Simulation summary

r2SCAN+rVV10 gives orthorhombic GaTeCl in #58 a mean Bader basin volume V$_{Bader}$ of Ga of 16.1 Å3, a mean Bader basin volume V$_{Bader}$ of Te of 38.2 Å3 and a mean Bader basin volume V$_{Bader}$ of Cl of 31.7 Å3. r2SCAN predicts that InGa2Al2P5 in Imm2 has a lowest q = 0 optical phonon frequency ν$_{opt}$ (minus sign if imaginary) of 67.12 cm^-1, an average lattice thermal conductivity at 300 K of 32.59 W/m-K and a mean κ$_{lat}$ of the monoisotopic crystal at T = 300 K of 33.28 W/m-K. r2SCAN+U gives rhombohedral Mn$_2$FeTi$_3$(PO$_4$)$_6$ in #146 an electron m* (∥ c) of 27 m_e. r2SCAN gives tetragonal LaPd$_4$In$_6$ in #121 an absorption cross section per unit volume of a small sphere in water from 400 to 700 nm of 15 μm²/μm³ and an absorption cross section per unit volume of a small sphere in water from 700 to 1350 nm of 4.2 μm²/μm³.